First-principles data

When SrCa3Pd (Pmn2_1, orthorhombic) is calculated with r2SCAN+rVV10, the CIE L* is 87, the CIELAB a* (+ red, − green) is -1, the CIELAB b* (+ yellow, − blue) is 9 and the chroma in the CIE L*a*b* colour space is 9.
We ran r2SCAN meta-GGA on Nb14PtSn (Cmmm) and found that its CIE L* is 82, its CIELAB a* (+ red, − green) is 1, its CIELAB b* (+ yellow, − blue) is 6 and its chroma in the CIE L*a*b* colour space is 6.
When FeNi2Rh5 (I4/mmm, tetragonal) is calculated with r2SCAN meta-GGA, the CIE L* is 89, the CIELAB a* (+ red, − green) is 0.00, the CIELAB b* (+ yellow, − blue) is 2 and the chroma in the CIE L*a*b* colour space is 2.
We ran r2SCAN meta-GGA on La2Pd3CuSn4 (P-4m2, tetragonal) and found that its CIE L* is 76, its CIELAB a* (+ red, − green) is 0.00, its CIELAB b* (+ yellow, − blue) is 13 and its chroma in the CIE L*a*b* colour space is 13.
When HfTa4Mn5 (P4/mmm, tetragonal) is calculated with r2SCAN meta-GGA, the CIE L* is 81, the CIELAB a* (+ red, − green) is 0.00, the CIELAB b* (+ yellow, − blue) is -2 and the chroma in the CIE L*a*b* colour space is 2.
When ordered Mg0.5Zn1.5Cu (Cmcm, orthorhombic) is calculated with r2SCAN meta-GGA, the CIE L* is 91, the CIELAB a* (+ red, − green) is -1, the CIELAB b* (+ yellow, − blue) is 3 and the chroma in the CIE L*a*b* colour space is 3.
We ran r2SCAN meta-GGA on Pt7Ga3 (C2/m, monoclinic) and found that its CIE L* is 80, its CIELAB a* (+ red, − green) is -2, its CIELAB b* (+ yellow, − blue) is 2 and its chroma in the CIE L*a*b* colour space is 3.
When ZnGaCr4S8 (F-43m, cubic) is calculated with r2SCAN meta-GGA, the CIE L* is 61, the CIELAB a* (+ red, − green) is -2, the CIELAB b* (+ yellow, − blue) is -2 and the chroma in the CIE L*a*b* colour space is 3.